HSE06 + spin-orbit coupling gives electron carriers in CuLaMg2S4 (space group Cmcm) a thermoelectric power at 900 K and a carrier density of 1e+18 cm⁻³ of -540 μV/K, a thermoelectric power at 900 K and a carrier density of 1e+19 cm⁻³ of -344 μV/K and a thermoelectric power at 900 K and a carrier density of 1e+20 cm⁻³ of -165 μV/K.
r2SCAN predicts that Gd2O2Te (space group I4/mmm) (at 600 K) has a κph ∥ a of 3.3 W/mK, a b-direction phonon thermal conductivity kph of 3.3 W/mK and a κph ∥ c of 0.93 W/mK.